DFT results

Bi2 Se3 in C2/m, No. 12, Zr(Bi), most favourable growth environment for this defect, position 4i, (x, y, z) = (0.23, 0, 0.7) by r2SCAN+rVV10 with HSE06 band edges -> formation energy with the Fermi level at midgap 0.43 eV